Calculated properties

* orthorhombic La$_5$Y$_3$O$_{12}$ (I2$_1$2$_1$2$_1$, orthorhombic): DFT (r2SCAN) strongest infrared line 302 cm-1, strongest infrared line's intensity 2444 km/mol, total infrared intensity 17917 km/mol, highest polar longitudinal frequency 568 cm-1
* tetragonal BaNd$_2$PdO$_5$ (P4/mbm, tetragonal): DFT (r2SCAN) strongest infrared line 582 cm-1, strongest infrared line's intensity 1479 km/mol, total infrared intensity 7193 km/mol, highest polar longitudinal frequency 685 cm-1
* tetragonal ZnInAlSe$_4$ (I$\bar{4}$, tetragonal): r2SCAN+rVV10 and r2SCAN strongest infrared line 335 cm-1, strongest infrared line's intensity 681 km/mol, total infrared intensity 1642 km/mol, highest polar longitudinal frequency 401 cm-1
* monoclinic Cr$_2$(PO$_4$)Br (P2$_1$/c, monoclinic): r2SCAN+U and HSE06 strongest infrared line 931 cm-1, strongest infrared line's intensity 888 km/mol, total infrared intensity 4945 km/mol, highest polar longitudinal frequency 1222 cm-1
* rhombohedral MgAuF$_6$ (R$\bar{3}$, rhombohedral): r2SCAN and HSE06 strongest infrared line 542 cm-1, strongest infrared line's intensity 792 km/mol, total infrared intensity 2110 km/mol, highest polar longitudinal frequency 628 cm-1
* BaBiO2(NO3) (Cm): DFT (r2SCAN) strongest infrared line 1419 cm-1, strongest infrared line's intensity 1357 km/mol, total infrared intensity 5132 km/mol, highest polar longitudinal frequency 1478 cm-1
* MgHgS2 (Pmc21): DFT (r2SCAN) strongest infrared line 336 cm-1, strongest infrared line's intensity 256 km/mol, total infrared intensity 1470 km/mol, highest polar longitudinal frequency 385 cm-1
* orthorhombic Fe$_3$Sb$_2$O$_4$Br$_4$ (Cmce, orthorhombic): r2SCAN+U+rVV10 and HSE06 strongest infrared line 531 cm-1, strongest infrared line's intensity 1474 km/mol, total infrared intensity 6212 km/mol, highest polar longitudinal frequency 709 cm-1
* monoclinic Y(SeO$_3$)F (P2$_1$/m, monoclinic): DFT (r2SCAN) strongest infrared line 660 cm-1, strongest infrared line's intensity 936 km/mol, total infrared intensity 3424 km/mol, highest polar longitudinal frequency 905 cm-1
* rhombohedral CdSnF$_6$ (R$\bar{3}$, rhombohedral): DFT (r2SCAN) strongest infrared line 551 cm-1, strongest infrared line's intensity 674 km/mol, total infrared intensity 1715 km/mol, highest polar longitudinal frequency 628 cm-1
* cubic BaZr$_3$O$_4$F$_6$ (Fm$\bar{3}$m, cubic): DFT (r2SCAN) strongest infrared line 362 cm-1, strongest infrared line's intensity 4793 km/mol, total infrared intensity 8877 km/mol, highest polar longitudinal frequency 659 cm-1
* tetragonal Ca$_3$Cu$_2$O$_4$Br$_2$ (I4/mmm, tetragonal): r2SCAN+rVV10 and HSE06 strongest infrared line 617 cm-1, strongest infrared line's intensity 2195 km/mol, total infrared intensity 5380 km/mol, highest polar longitudinal frequency 685 cm-1
* gamma-In2Se3 (P61): r2SCAN+rVV10 and r2SCAN strongest infrared line 209 cm-1, strongest infrared line's intensity 219 km/mol, total infrared intensity 945 km/mol, highest polar longitudinal frequency 241 cm-1
* triclinic Cs$_2$Al$_2$O(AsO$_4$)$_2$ (P$\bar{1}$, triclinic): DFT (r2SCAN) strongest infrared line 849 cm-1, strongest infrared line's intensity 1573 km/mol, total infrared intensity 7530 km/mol, highest polar longitudinal frequency 1078 cm-1
* YMgCuP2 (P3m1): DFT (r2SCAN) strongest infrared line 342 cm-1, strongest infrared line's intensity 824 km/mol, total infrared intensity 2854 km/mol, highest polar longitudinal frequency 407 cm-1
* BaMnFeF7 (P21/c): r2SCAN+U and HSE06 strongest infrared line 474 cm-1, strongest infrared line's intensity 361 km/mol, total infrared intensity 2773 km/mol, highest polar longitudinal frequency 563 cm-1
* orthorhombic EuFeO$_3$: PBEsol+U strongest infrared line 332 cm-1, strongest infrared line's intensity 755 km/mol, total infrared intensity 5375 km/mol, highest polar longitudinal frequency 615 cm-1
* RbDy2CuSe4 (Cmcm): r2SCAN+rVV10 and r2SCAN strongest infrared line 124 cm-1, strongest infrared line's intensity 373 km/mol, total infrared intensity 1630 km/mol, highest polar longitudinal frequency 217 cm-1
* K2TiO3 (Cmcm): DFT (r2SCAN) strongest infrared line 361 cm-1, strongest infrared line's intensity 1918 km/mol, total infrared intensity 3836 km/mol, highest polar longitudinal frequency 858 cm-1
* orthorhombic La$_4$O$_4$SeS$_2$ (Amm2, orthorhombic): DFT (r2SCAN) strongest infrared line 284 cm-1, strongest infrared line's intensity 2236 km/mol, total infrared intensity 8183 km/mol, highest polar longitudinal frequency 515 cm-1
* cubic K2LiAlF6 (Fm-3m): DFT (r2SCAN) strongest infrared line 572 cm-1, strongest infrared line's intensity 975 km/mol, total infrared intensity 2613 km/mol, highest polar longitudinal frequency 653 cm-1
* spinel Cu2GeO4 (I41/amd): PBEsol+U strongest infrared line 659 cm-1, strongest infrared line's intensity 1807 km/mol, total infrared intensity 4151 km/mol, highest polar longitudinal frequency 753 cm-1
* orthorhombic Cu$_3$NbSe$_2$S$_2$ (Cmm2, orthorhombic): DFT (r2SCAN) strongest infrared line 423 cm-1, strongest infrared line's intensity 172 km/mol, total infrared intensity 388 km/mol, highest polar longitudinal frequency 432 cm-1
* Cu2NiF9 (C2): r2SCAN+U and PBEsol+U strongest infrared line 557 cm-1, strongest infrared line's intensity 1910 km/mol, total infrared intensity 6556 km/mol, highest polar longitudinal frequency 646 cm-1
* CuBe2GaS4 (I-42m): DFT (r2SCAN) strongest infrared line 485 cm-1, strongest infrared line's intensity 1947 km/mol, total infrared intensity 3540 km/mol, highest polar longitudinal frequency 609 cm-1
* ErO(OH) (P21/m): DFT (r2SCAN) strongest infrared line 122 cm-1, strongest infrared line's intensity 579 km/mol, total infrared intensity 2311 km/mol, highest polar longitudinal frequency 3816 cm-1
* Cd2TeSe (P-4m2): r2SCAN+rVV10 and r2SCAN strongest infrared line 148 cm-1, strongest infrared line's intensity 253 km/mol, total infrared intensity 578 km/mol, highest polar longitudinal frequency 191 cm-1; vs expt.: CdSe0.5Te0.5 (alloy, wurtzite, P63mc): zone-centre LO phonon = 157 cm⁻¹ (single crystal, 300 K, CdTe-like mode, average of A1 and E1, far-infrared reflectivity)
* tetragonal Ba$_2$AgInO$_4$ (P4/mmm, tetragonal): DFT (r2SCAN) strongest infrared line 305 cm-1, strongest infrared line's intensity 1082 km/mol, total infrared intensity 4877 km/mol, highest polar longitudinal frequency 691 cm-1
* aluminate sodalite Ca$_4$Al$_6$O$_{12}$Te: DFT (r2SCAN) strongest infrared line 844 cm-1, strongest infrared line's intensity 6357 km/mol, total infrared intensity 13725 km/mol, highest polar longitudinal frequency 913 cm-1
* MnP2O6 (C2/c): r2SCAN+U and HSE06 strongest infrared line 875 cm-1, strongest infrared line's intensity 1501 km/mol, total infrared intensity 6751 km/mol, highest polar longitudinal frequency 1336 cm-1
* trigonal InGaWO$_6$ (P$\bar{3}$1c, trigonal): DFT (r2SCAN) strongest infrared line 258 cm-1, strongest infrared line's intensity 2809 km/mol, total infrared intensity 10279 km/mol, highest polar longitudinal frequency 761 cm-1
* orthorhombic LaYO$_3$: DFT (r2SCAN) strongest infrared line 305 cm-1, strongest infrared line's intensity 812 km/mol, total infrared intensity 4814 km/mol, highest polar longitudinal frequency 612 cm-1